DFT results

Calculations on TiPtAl [P63/mmc] with GGA-PBEsol yield a volume of the conventional unit cell (6 atoms) of 89.94 Å³ and a volume per atom of 14.99 Å³.
Calculations on KGdGeS4 [P2_1] with GGA-PBE yield a volume of the conventional unit cell of 374.1 Å³ and a number of atoms in the cell of 14.
Calculations on MgHgSeS [P3m1] with r²SCAN+rVV10 yield a volume of the conventional unit cell of 103.1 Å³ and a number of formula units Z of 1.
Calculations on HfVSb [I4/mmm] with LDA yield a volume of the conventional unit cell (12 atoms) of 219.1 Å³.
Calculations on RbMgH2F [P4/mmm] with r²SCAN+D4 yield a volume of the conventional unit cell of 67.51 Å³ and a number of atoms in the cell of 5.
With r²SCAN, we obtain for Cs2Cd2W3O12 [R3] a volume of the conventional unit cell (hexagonal axes) of 1422 Å³ and a number of atoms in the cell of 57.
Calculations on Fe6InSi [R-3m] with GGA-PBEsol yield a volume of the conventional unit cell (hexagonal axes) of 283.0 Å³ and a number of atoms in the cell of 24.
With GGA-PBEsol, we obtain for Co3IrGa4 [Im-3m] a volume of the conventional unit cell (16 atoms) of 194.9 Å³.
Calculations on Rb2NaTmCl6 [Fm-3m] with r²SCAN+rVV10 yield a volume of the conventional unit cell of 1143 Å³, a number of atoms in the cell of 40 and a volume per atom of 28.57 Å³.
With BEEF-vdW, we obtain for BaZnGa2Al [I-4m2] a volume of the conventional unit cell of 229.7 Å³, a number of formula units Z of 2 and a volume per atom of 22.97 Å³.
With GGA-PBE, we obtain for MnNiPI [P3m1] a volume of the conventional unit cell of 74.18 Å³ and a number of formula units Z of 1.
With TM, we obtain for Ac2OH4 [R-3m] a volume of the conventional unit cell (hexagonal axes, Z = 3) of 287.4 Å³.